PdTeSe (P21/m, No. 11), neutral Se interstitial (Se_{i}), 48 atoms per supercell; DFT-PBEsol; N(E) within ~0.4 eV of E_F 0.481 states/eV per atom